1. Y2Ni6B (#225): DFT-r2SCAN DOS(E_F) 0.29 per eV per atom
2. Sc3CuAl3 (#44): DFT-r2SCAN DOS(E_F) 0.66 per eV per atom